Calculated properties

C2H5N3S2 [P2_1]
functional: r2SCAN+rVV10
volume of the unit cell (48 atoms): 519.4 Å³

Sn3GeO8 [Pmm2]
functional: DFT (PBE)
cell volume V: 286.0 Å³
number of atoms in the cell: 24

Zr3SiC [Pm-3m]
functional: MACE-MPA-0 (machine-learned potential)
unit-cell volume (5 atoms): 89.21 Å³
volume per atom: 17.84 Å³

AuPdCs2 [P-3m1]
functional: r2SCAN+rVV10
volume of the unit cell: 148.0 Å³
number of formula units Z: 1
volume per atom: 37.01 Å³

BaGe3 [I4/mmm]
functional: r2SCAN+rVV10
unit cell volume: 773.4 Å³
number of atoms in the cell: 32

Ca3Sc2O6 [I4/mmm]
functional: DFT-LDA
cell volume: 287.9 Å³
number of formula units Z: 2

praseodymium hexaboride [Pm-3m]
functional: r2SCAN meta-GGA
conventional cell volume (7 atoms): 70.98 Å³

In2Sr6N [P-1]
functional: r2SCAN meta-GGA
conventional cell volume: 312.5 Å³
number of atoms in the cell: 9

ScCoBC [Pmm2]
functional: r2SCAN+rVV10
unit cell volume: 262.7 Å³
number of atoms in the cell: 24

HgZn3Se4 [Pm]
functional: MACE-MPA-0+D3(BJ) (machine-learned potential)
cell volume: 195.2 Å³
number of formula units Z: 1

Zn2ZrY [P4/mmm]
functional: PET-MAD-S 1.6 (machine-learned potential)
unit cell volume (Z = 1): 81.54 Å³

CdMgSe2 [P-4m2]
functional: DFT-LDA
cell volume: 210.8 Å³
number of atoms in the cell: 8

C20H17ClN2O4 [P1]
functional: r2SCAN+D3(BJ)
volume of the unit cell: 422.4 Å³
number of formula units Z: 1

ZrHf2GeO8 [Cm]
functional: MACE-MPA-0+D3(BJ) (machine-learned potential)
unit cell volume (24 atoms): 321.5 Å³
volume per atom: 13.40 Å³

Os3Re [P6_3/mmc]
functional: r2SCAN meta-GGA
volume of the unit cell: 113.2 Å³
number of atoms in the cell: 8

cubic potassium hexabromoplatinate [Fm-3m]
functional: SevenNet-0+D3(BJ) (machine-learned potential)
unit cell volume (36 atoms): 1051 Å³

RhMg2Si [P6_3/mmc]
functional: r2SCAN meta-GGA
unit-cell volume (8 atoms): 133.0 Å³

Se3S [P1]
functional: rVV10
unit cell volume (4 atoms): 112.7 Å³

CoP [Pnma]
functional: rev-vdW-DF2
unit cell volume: 91.66 Å³
number of formula units Z: 4
volume per atom: 11.46 Å³

AlZn2CuSr [Imm2]
functional: r2SCAN meta-GGA
unit cell volume (Z = 2): 195.9 Å³

Nb4Sr3O8Te [C2/m]
functional: DFT (PBEsol)
unit cell volume (64 atoms): 982.4 Å³
volume per atom: 15.35 Å³

RuTaO4 [I4_1md]
functional: r2SCAN meta-GGA
unit cell volume (24 atoms): 269.1 Å³
volume per atom: 11.21 Å³

grattarolaite (Fe3PO7)
functional: r2SCAN meta-GGA
remark: not the ground state
unit cell volume (hexagonal axes): 387.8 Å³
number of atoms in the cell: 33

Zn2MgCdTe4 [Pm]
functional: PET-OMAD-S (machine-learned potential)
unit-cell volume: 246.6 Å³
number of atoms in the cell: 8

NbZnAgO4 [I-4]
functional: HSE06 hybrid DFT
cell volume V (Z = 2): 237.0 Å³

In6S7 [P21/m]
functional: DFT (PBE)
conventional cell volume: 627.9 Å³
number of formula units Z: 2
volume per atom: 24.15 Å³

Ga2MgGeN4 [I-42m]
functional: PET-OMat-S (machine-learned potential)
cell volume (Z = 2): 190.4 Å³

Ir2WNb3Ta4 [Amm2]
functional: DFT (PBEsol)
remark: doubtful: it relaxed to a cell whose proportions differ from the given one's by over 8%
cell volume V (20 atoms): 333.1 Å³

AgLaOSe [P4/nmm]
functional: r2SCAN meta-GGA
cell volume: 160.6 Å³
number of formula units Z: 2
volume per atom: 20.07 Å³

Ti2Si2PSe [P21/m]
functional: r2SCAN meta-GGA
volume of the unit cell: 185.5 Å³
number of formula units Z: 2

Ga8Tl8Ni7Sc6 [Fm-3m]
functional: DFT (PBE)
cell volume (Z = 4): 2109 Å³

Cs2O6BrCl [Cm]
functional: DFT (PBE)
cell volume V (20 atoms): 404.8 Å³
volume per atom: 20.24 Å³